First-principles data

Calculations on Sc3HfCu2 [P4/mmm, tetragonal] with r2SCAN yield an average QTAIM atomic volume of Sc of 12.4 Å3, an average QTAIM atomic volume of Hf of 31.2 Å3 and an average QTAIM atomic volume of Cu of 22.9 Å3.
With r2SCAN+rVV10, we obtain for K2LaUS4 [P2/m, monoclinic] an average QTAIM atomic volume of K of 21.2 Å3, an average QTAIM atomic volume of La of 21.4 Å3, an average QTAIM atomic volume of U of 21.9 Å3 and an average QTAIM atomic volume of S of 34.3 Å3.
Calculations on Ba3SrBi2S [Immm, orthorhombic] with r2SCAN+rVV10 yield an average QTAIM atomic volume of Ba of 32.9 Å3, an average QTAIM atomic volume of Sr of 21.6 Å3, an average QTAIM atomic volume of Bi of 71.6 Å3 and an average QTAIM atomic volume of S of 30.7 Å3.
With r2SCAN, we obtain for Rh7In [Fm-3m, cubic] an average QTAIM atomic volume of Rh of 14.6 Å3 and an average QTAIM atomic volume of In of 12.6 Å3.